DFT results

formula & space group & system & theory & remark & result \\
\hline
TiPO$_4$F & C2/c & holes in the valence band & r2SCAN + SOC & - & Seebeck coefficient at 600 K and a carrier concentration of 1e+18 cm⁻³ 819 uV/K; Seebeck coefficient at 600 K and a carrier concentration of 1e+19 cm⁻³ 621 uV/K; Seebeck coefficient at 600 K and a carrier concentration of 1e+20 cm⁻³ 422 uV/K; Seebeck coefficient at 600 K and a carrier concentration of 1e+21 cm⁻³ 226 uV/K \\
Zr$_2$BaLiF$_{11}$ & I4/m & free carriers (electrons) & HSE06 + SOC & The electrons are so heavy that they may hop rather than move in bands, which the calculation assumes & Seebeck coefficient at 600 K and a carrier concentration of 1e+18 cm⁻³ -834 uV/K; Seebeck coefficient at 600 K and a carrier concentration of 1e+19 cm⁻³ -635 uV/K; Seebeck coefficient at 600 K and a carrier concentration of 1e+20 cm⁻³ -437 uV/K; Seebeck coefficient at 600 K and a carrier concentration of 1e+21 cm⁻³ -236 uV/K \\
GaZn$_3$AgS$_5$ & P1 & free carriers (electrons) & HSE06 + SOC & - & Seebeck coefficient at 600 K and a carrier concentration of 1e+18 cm⁻³ -381 uV/K; Seebeck coefficient at 600 K and a carrier concentration of 1e+19 cm⁻³ -193 uV/K; Seebeck coefficient at 600 K and a carrier concentration of 1e+20 cm⁻³ -61 uV/K \\
Ba3SrBi2O9 & P-3m1 & holes & r2SCAN + SOC & The undoped crystal's own electrons and holes change the coefficient by 10 μV/K or more up to 10¹⁸ per cm³ at 600 K and up to 10²⁰ at 900 K, and the second set's often at heavier doping and lower temperature too. Those values, of which some even have their sign reversed, hang on the gap, and on giving electrons and holes the same relaxation time. r2SCAN usually makes a gap too narrow & Seebeck coefficient at 600 K and a carrier concentration of 1e+18 cm⁻³ 418 uV/K; Seebeck coefficient at 600 K and a carrier concentration of 1e+19 cm⁻³ 612 uV/K; Seebeck coefficient at 600 K and a carrier concentration of 1e+20 cm⁻³ 420 uV/K; Seebeck coefficient at 600 K and a carrier concentration of 1e+21 cm⁻³ 223 uV/K \\
Gd2S3-type Y$_2$O$_3$ & - & holes in the valence band & HSE06 + SOC & - & Seebeck coefficient at 600 K and a carrier concentration of 1e+18 cm⁻³ 793 uV/K; Seebeck coefficient at 600 K and a carrier concentration of 1e+19 cm⁻³ 595 uV/K; Seebeck coefficient at 600 K and a carrier concentration of 1e+20 cm⁻³ 397 uV/K; Seebeck coefficient at 600 K and a carrier concentration of 1e+21 cm⁻³ 202 uV/K \\
ZrBa$_2$Se$_2$S$_2$ & I4/mmm & holes in the valence band & r2SCAN + SOC & The undoped crystal's own electrons and holes change the coefficient by 10 μV/K or more up to 10¹⁸ per cm³ at 600 K and up to 10¹⁹ at 900 K, and the second set's often at heavier doping and lower temperature too. Those values, of which some even have their sign reversed, hang on the gap, and on giving electrons and holes the same relaxation time. r2SCAN usually makes a gap too narrow. HSE06 gives these bands a gap of 1.03 eV & Seebeck coefficient at 600 K and a carrier concentration of 1e+18 cm⁻³ 575 uV/K; Seebeck coefficient at 600 K and a carrier concentration of 1e+19 cm⁻³ 479 uV/K; Seebeck coefficient at 600 K and a carrier concentration of 1e+20 cm⁻³ 292 uV/K; Seebeck coefficient at 600 K and a carrier concentration of 1e+21 cm⁻³ 129 uV/K \\
PbCsF$_3$ & R3c & holes in the valence band & HSE06 + SOC & - & Seebeck coefficient at 600 K and a carrier concentration of 1e+18 cm⁻³ 530 uV/K; Seebeck coefficient at 600 K and a carrier concentration of 1e+19 cm⁻³ 334 uV/K; Seebeck coefficient at 600 K and a carrier concentration of 1e+20 cm⁻³ 152 uV/K; Seebeck coefficient at 600 K and a carrier concentration of 1e+21 cm⁻³ 51 uV/K \\
MgGaAlTeSe3 & P1 & electrons & r2SCAN + SOC & - & Seebeck coefficient at 600 K and a carrier concentration of 1e+18 cm⁻³ -535 uV/K; Seebeck coefficient at 600 K and a carrier concentration of 1e+19 cm⁻³ -341 uV/K; Seebeck coefficient at 600 K and a carrier concentration of 1e+20 cm⁻³ -172 uV/K; Seebeck coefficient at 600 K and a carrier concentration of 1e+21 cm⁻³ -67 uV/K \\
alpha-PbO2-type ZnF$_2$ & - & holes in the valence band & HSE06 + SOC & - & Seebeck coefficient at 600 K and a carrier concentration of 1e+18 cm⁻³ 917 uV/K; Seebeck coefficient at 600 K and a carrier concentration of 1e+19 cm⁻³ 719 uV/K; Seebeck coefficient at 600 K and a carrier concentration of 1e+20 cm⁻³ 520 uV/K; Seebeck coefficient at 600 K and a carrier concentration of 1e+21 cm⁻³ 321 uV/K \\
BeZn$_4$S$_5$ & I$\bar{4}$m2 & holes in the valence band & HSE06 + SOC & - & Seebeck coefficient at 600 K and a carrier concentration of 1e+18 cm⁻³ 637 uV/K; Seebeck coefficient at 600 K and a carrier concentration of 1e+19 cm⁻³ 440 uV/K; Seebeck coefficient at 600 K and a carrier concentration of 1e+20 cm⁻³ 249 uV/K; Seebeck coefficient at 600 K and a carrier concentration of 1e+21 cm⁻³ 98 uV/K \\
Ba$_3$SiS$_5$ & I4/mcm & holes in the valence band & HSE06 + SOC & - & Seebeck coefficient at 600 K and a carrier concentration of 1e+18 cm⁻³ 607 uV/K; Seebeck coefficient at 600 K and a carrier concentration of 1e+19 cm⁻³ 412 uV/K; Seebeck coefficient at 600 K and a carrier concentration of 1e+20 cm⁻³ 233 uV/K; Seebeck coefficient at 600 K and a carrier concentration of 1e+21 cm⁻³ 99 uV/K \\
PdZnF$_6$ & R$\bar{3}$ & free carriers (electrons) & HSE06 + SOC & - & Seebeck coefficient at 600 K and a carrier concentration of 1e+18 cm⁻³ -806 uV/K; Seebeck coefficient at 600 K and a carrier concentration of 1e+19 cm⁻³ -607 uV/K; Seebeck coefficient at 600 K and a carrier concentration of 1e+20 cm⁻³ -409 uV/K; Seebeck coefficient at 600 K and a carrier concentration of 1e+21 cm⁻³ -214 uV/K \\
BaSrMg2F8 & I-4 & holes & r2SCAN + SOC & The holes are so heavy that they may hop rather than move in bands, which the calculation assumes & Seebeck coefficient at 600 K and a carrier concentration of 1e+18 cm⁻³ 863 uV/K; Seebeck coefficient at 600 K and a carrier concentration of 1e+19 cm⁻³ 665 uV/K; Seebeck coefficient at 600 K and a carrier concentration of 1e+20 cm⁻³ 467 uV/K; Seebeck coefficient at 600 K and a carrier concentration of 1e+21 cm⁻³ 270 uV/K \\
BeHg$_3$Te$_4$ & P$\bar{4}$3m & holes in the valence band & HSE06 + SOC & - & Seebeck coefficient at 600 K and a carrier concentration of 1e+18 cm⁻³ 572 uV/K; Seebeck coefficient at 600 K and a carrier concentration of 1e+19 cm⁻³ 380 uV/K; Seebeck coefficient at 600 K and a carrier concentration of 1e+20 cm⁻³ 190 uV/K; Seebeck coefficient at 600 K and a carrier concentration of 1e+21 cm⁻³ 64 uV/K \\
MgZnSe2 & Pmc21 & holes & HSE06 + SOC & - & Seebeck coefficient at 600 K and a carrier concentration of 1e+18 cm⁻³ 640 uV/K; Seebeck coefficient at 600 K and a carrier concentration of 1e+19 cm⁻³ 442 uV/K; Seebeck coefficient at 600 K and a carrier concentration of 1e+20 cm⁻³ 250 uV/K; Seebeck coefficient at 600 K and a carrier concentration of 1e+21 cm⁻³ 93 uV/K \\
Bi$_4$Pd$_4$Zr$_3$ & I$\bar{4}$2m & holes in the valence band & HSE06 + SOC & - & Seebeck coefficient at 600 K and a carrier concentration of 1e+18 cm⁻³ 478 uV/K; Seebeck coefficient at 600 K and a carrier concentration of 1e+19 cm⁻³ 456 uV/K; Seebeck coefficient at 600 K and a carrier concentration of 1e+20 cm⁻³ 266 uV/K; Seebeck coefficient at 600 K and a carrier concentration of 1e+21 cm⁻³ 108 uV/K \\